Pd₃Se in Cmcm
functional: DFT-r2SCAN
cell volume (Z = 4): 255.7 Å³

LaPd₄Cu in Cmmm
functional: DFT-HSE06
volume of the conventional unit cell: 215.3 Å³
number of formula units Z: 2